r2SCAN + SOC predicts that free carriers (electrons) in Ag2S4SnSr (I222) (remark: The undoped crystal's own electrons and holes change the coefficient by 10 μV/K or more up to 10¹⁸ per cm³ at 900 K, and the second set's often at heavier doping and lower temperature too. Those values hang on the gap, and on giving electrons and holes the same relaxation time. r2SCAN usually makes a gap too narrow. HSE06 gives these bands a gap of 1.11 eV) has a Seebeck coefficient at 900 K (doping 1e+18 per cm³) of -231 μV/K, a Seebeck coefficient at 900 K (doping 1e+19 per cm³) of -293 μV/K and a Seebeck coefficient at 900 K (doping 1e+20 per cm³) of -128 μV/K.
r²SCAN predicts that CuFe3Ge2Zr3 (P-62m) has a quadrupole coupling size (Ge) of 12.4 MHz and a highest NQR line (Ge) of 2.07 MHz.
r2SCAN + SOC predicts that C10H12N2O11S2U (P-1) has a valence spin splitting of 0.00 meV, a valence spin splitting coefficient α of 0.00 eV Å, a conduction spin splitting of 0.00 meV and a conduction spin splitting coefficient α of 0.00 eV Å.
r2SCAN+rVV10 predicts that Ac2HgO2 (I4/mmm) has an interband ε2 (3 eV) of 1.8 and an interband ε2 (5 eV) of 4.8.
r²SCAN predicts that B4H2N4O7Si4 (C2) has a net magnetic moment of 0.00 μB/atom.
r²SCAN gives N4ScZr3 (Pm-3m) a resistivity at 300 K of a square wire 8 nm wide in r2SCAN, with any correction for spin-orbit coupling of 20.2 μΩ cm, a Drude lifetime of the electrons at 300 K in r2SCAN, with any correction for spin-orbit coupling of 6.5 fs, a phonon-limited resistivity at 77 K by Ziman's formula of 0.96 μΩ cm, a plasma energy in r2SCAN, with any correction for spin-orbit coupling of 7.72 eV, a rise of the phonon-limited resistivity with temperature at 300 K in r2SCAN, with any correction for spin-orbit coupling of 0.446 % per K and a ratio of the highest to the lowest resistivity by direction in r2SCAN, with any correction for spin-orbit coupling of 1.00.
r2SCAN+D3 gives amorphous arsenic-antimony-tellurium (23 at.% As, 6 at.% Sb and 71 at.% Te) (remark: a learned potential made the glass) a formation energy of 0.102 eV/atom.
r²SCAN predicts that CaMg3Pd4 (P4/mmm) has a unscreened plasma energy of free electrons of 5.65 eV, a least unscreened plasma energy over polarisations of 3.81 eV, a plasmonic quality −ε1/ε2 at 633 nm of 0.85, a sunlight absorbed by an opaque piece of 25 %, a daylight through a 10 nm film of 39 % and a width of hyperbolic range of 0.00 eV.
TASK predicts that H6Li2Pt(111) surface (Fm-3m) (thickness t = 11.4 Å) has a surface electron affinity of 2.20 eV.
r2SCAN+rVV10 predicts that F2MgO6S2 (P-3) (at T = 300 K) has a median free path (heat carriers) of 9.4 nm and a median lifetime (heat carriers) of 3.0 ps.
r²SCAN predicts that Cr3MoN (Pm-3m) has a quadrupole coupling size (Cr) of 12.4 MHz, a highest NQR line (Cr) of 6.19 MHz, a field gradient Vzz (N) of 0.04 ×10²¹ V/m², a field gradient's asymmetry (N) of 0.00, a quadrupole coupling size (N) of 0.022 MHz and a highest NQR line (N) of 0.016 MHz.
r2SCAN+rVV10 gives the neutral point defect Hf_Ti in C3Hf2Ti (P-3m1) (supercell of 48 atoms) a density of states within about 0.4 eV of the Fermi level of 0.137 states/eV per atom.